crystal; space group; method; unit-cell volume (Z = 2) [Å³]
RuIrGa₃; I4mm, tetragonal; r²SCAN; 139.5